| Formula | Symmetry | Case | Method | Remark | Result |
|---|---|---|---|---|---|
| glassy Si0.46B0.3P0.24O1.97 | - | - | r2SCAN+rVV10 | a learned potential made the glass | optical dielectric constant 2.21; static dielectric constant 4.05 |
| yttrium aluminum selenide (YAlSe3) | Pm | - | r2SCAN+rVV10 shifted to the HSE06 gap | - | calculated blueshift of the absorption onset from the bandgap 0.04 eV; E_onset (direct absorption, α = 10/μm) 3.68 eV; α at 589 nm (direct transitions only) 0.00 per μm; photovoltaic efficiency limit of a 0.5 μm film from direct optical transitions 11.7 % |
| BaGe3Se4 | Pm | - | r2SCAN+rVV10 | - | ΔE_hull 107 meV/atom; cohesion energy 3.87 eV per atom; calculated density 5.30 g/cm3 |
| Lu2ZnO4 | C2/m | - | r2SCAN | - | ΔE(VB1–VB2) 0.06 eV |
| glassy Al0.91Mg0.09O1.455 | - | - | r2SCAN+rVV10 | a learned potential made the glass | κ_min (Cahill-Pohl, 300 K) 1.4 W m⁻¹ K⁻¹; Cahill minimum lattice thermal conductivity κ_min at high temperature 1.9 W m⁻¹ K⁻¹; longitudinal acoustic velocity 7.93 km/s; transverse speed of sound 4.37 km/s |
| intermetallic Sr2Ni2Ir | C2/c | - | r2SCAN | - | volume 21.9 A^3/atom |
| Cu5O2(AsO4)2 | P-1 | double counting: fixed, bands: r2scan, kelvin: 600 | r2SCAN+DMFT at 600 K with no U on the anions and a fixed double counting, paramagnetic | - | calculated paramagnetic-phase band gap from dynamical mean-field theory 0.0 eV; largest dynamically screened local magnetic moment along a single axis in the paramagnetic phase (DMFT) 0.50 Bohr magnetons; maximum root-mean-square z component of the instantaneous local moment in DMFT 0.78 Bohr magnetons |
| TlNbOF4 | C2 | - | GW (G₀W₀@r2SCAN) | - | calculated widest band gap in the vicinity of the Fermi level 7.150 eV; calculated energy gap between occupied and unoccupied states 7.150 eV |
| La2NiAl7 | I41md | - | r2SCAN | - | elastic tensor component C11 137 GPa; elastic tensor component C12 38.7 GPa; elastic tensor component C13 62.0 GPa; elastic tensor component C33 135 GPa; elastic tensor component C44 65.2 GPa; elastic tensor component C66 60.9 GPa |
| Sn3O5Te | Pca2_1 | - | r2SCAN+rVV10 | - | total magnetic moment per atom 0.00 μ_B/atom |
| ScAlO3 (scandium orthoaluminate) | P2_1/m | - | r2SCAN | without LO-TO splitting | highest Γ-point phonon frequency 812 cm^-1 |
| GaAlO2 | R-3m | - | r2SCAN | - | total magnetic moment per atom 0.00 μ_B/atom |
| Na2BaMg(PO4)2 | P-3 | - | r2SCAN | - | EFG Vzz (Na) 0.57 ×10²¹ V/m²; η of the EFG at Na 0.00; Na quadrupolar coupling constant CQ (absolute value) 1.43 MHz; highest nuclear quadrupole resonance frequency of sodium 0.714 MHz; EFG Vzz (Ba) -10.3 ×10²¹ V/m²; η of the EFG at Ba 0.00 |
| indium aluminum antimonide (In2AlSb3) | I-4m2 | antimony-on-indium antisite (Sb(In)), under the most favorable growth conditions for the defect | r2SCAN+rVV10 with HSE06 band edges | - | formation energy in the +2 charge state with the Fermi level at the valence band maximum 0.65 eV; formation energy in the +1 charge state with the Fermi level at the valence band maximum 0.81 eV; formation energy in the 0 charge state with the Fermi level at the valence band maximum 1.34 eV; formation energy in the -1 charge state with the Fermi level at the valence band maximum 2.48 eV; formation energy in the -2 charge state with the Fermi level at the valence band maximum 3.77 eV |
| intermetallic LaTaCo | P4/nmm | - | r2SCAN | - | DOS at the Fermi level (SOC included) 0.81 per eV per atom; atomization energy per atom with SOC 5.37 eV per atom |
| sodium actinium indium sulfide (Na2AcInS4) | Imma | - | r2SCAN | - | ΔE_hull 70 meV/atom; cohesion energy 4.03 eV per atom; calculated density 4.41 g/cm3; formation enthalpy with spin-orbit coupling -1.539 eV per atom |
| P-4m2 AlGaAs2(112) [zincblende (110)] on P-4m2 CdZnTe2(100) [zincblende (110)] | - | - | r2SCAN+rVV10 | - | work of interfacial separation 0.39 J/m2; minimum interfacial distance 2.52 Å; interface dipole potential step ΔV 0.15 eV |
| nickel silicide (Ni5Si) | Cmmm | - | r2SCAN | - | root-mean-square displacement of Ni along one axis at 0 K 0.039 Å; root-mean-square displacement of Si along one axis at 0 K 0.048 Å |
| Ru2Si contact to Si (111), with Ga segregation | - | - | r2SCAN | - | specific interfacial energy 0.22 J/m2 |
| MnAs2O6 | P-31m | on the lattice of MnSb2O6 | r2SCAN | - | mean NN distance 1.971 Å; average distance from the As site to its 6 nearest neighbors 1.923 Å |
| stannite-type copper zinc tin sulphide | - | copper vacancy (V(Cu)) | HSE06 | - | (-/0) thermodynamic transition level above the valence band edge 0.07 eV; (-/0) thermodynamic transition level below the conduction band edge 1.08 eV |
| Ti2Mn2Ir2GaGe | P-4m2 | - | r2SCAN | - | interband imaginary permittivity ε″ at 0.5 eV 38; interband imaginary permittivity ε″ at 0.75 eV 39; interband imaginary permittivity ε″ at 1 eV 33; interband imaginary permittivity ε″ at 1.25 eV 24; interband imaginary permittivity ε″ at 1.5 eV 22; interband imaginary permittivity ε″ at 2 eV 19 |
| ZrCd2 | Fddd | - | MACE-MPA-0 (machine-learned potential) | - | minimum optical phonon frequency ω_min at the Γ point (imaginary modes negative) -34.99 cm^-1 |
| BiSb3O8 | C2 | - | PBEsol | - | minimum optical phonon frequency ω_min at the Γ point (imaginary modes negative) 58.63 cm^-1; average high-frequency dielectric constant 5.564; mean long-wavelength refractive index 2.359 |
| sodium neodymium sulfide (NaNdS2) | R-3m | - | r2SCAN | - | mean Na Bader volume 9.6 Å^3; mean Nd Bader volume 19.0 Å^3; mean S Bader volume 34.6 Å^3 |
| strontium copper fluoride (Sr2CuF6) | Cmce | +1% [100] uniaxial strain | HSE06 | - | calculated bandgap 5.52 eV |
| Sc3Pd4Cd | R-3m | - | r2SCAN | - | EFG Vzz (Cd) -0.41 ×10²¹ V/m²; η of the EFG at Cd 0.00 |
| black elemental phosphorus | Cmce | substitutional carbon (C(P)), under the most favorable growth conditions for the defect | r2SCAN+rVV10 with HSE06 band edges | - | formation energy in the 0 charge state with the Fermi level at the valence band maximum 1.89 eV; formation energy in the -1 charge state with the Fermi level at the valence band maximum 1.91 eV |
| AgPO3 (silver(I) metaphosphate) | P2_1/c | europium incorporated on the silver sublattice (Eu(Ag)) | r2SCAN with HSE06 band edges | further charges may be stable | (+/2+) thermodynamic transition level above the valence band edge 1.25 eV; (+/2+) thermodynamic transition level below the conduction band edge 2.58 eV; (0/+) thermodynamic transition level above the valence band edge 3.65 eV; (0/+) thermodynamic transition level below the conduction band edge 0.17 eV |
| Ru2ZnSi | Cmcm | - | r2SCAN | - | ρλ product along the least favorable axis 8.98 ×10⁻¹⁶ Ω m² |
| ferroelectric orthorhombic zirconium(IV) oxide | - | sheared by +1.2% between the [001] and [010] axes | rigid-ion Morse (force field) | - | E_strained − E_unstrained 0.725 meV/atom; σ_shear 1.707 GPa |
| intermetallic YAg5Al7 | Imm2 | - | r2SCAN | - | real permittivity ε′ at 633 nm -2.6; imaginary part of the dielectric constant at a wavelength of 633 nm 32 |